Computed values

GdMn4Al8 (I4/mmm); r²SCAN; Vzz at the Gd nucleus: 9.66 ×10²¹ V/m²; Gd quadrupolar asymmetry parameter ηQ: 0.00; Gd NQCC (absolute value): 297 MHz; highest-frequency Gd NQR line: 148 MHz; Vzz at the Mn nucleus: -6.01 ×10²¹ V/m²; Mn quadrupolar asymmetry parameter ηQ: 0.10
BaPt4Au (P-6m2); r2SCAN+D3(BJ)-ATM; heat of formation: -0.55 eV atom⁻¹
NpNaN2 (C2/m); r²SCAN; ΔE to next VB (same spin): 0.00 eV
ZrAlNaO4 (I-4); GGA-PBEsol; θD from the mean sound velocity: 338.8 K